Crystal	Symmetry	Case	Functional	Remark	Result
ZrMoNb$_2$N$_4$	P-6m2	-	PET-OMAD-S (machine-learned potential)	without LO-TO splitting	highest zone-center phonon 646 cm-1
AgTe$_3$	P2$_1$/c	-	r²SCAN	-	formation energy 0.04 eV/atom
Na2PtHgBi2	Pmc21	no spin	r²SCAN	-	formation energy -0.32 eV/atom
Cs$_2$TiAl$_2$As$_4$	P4$_2$/mcm	-	r2SCAN+rVV10	-	shear modulus 23.6 GPa; Young's modulus 57 GPa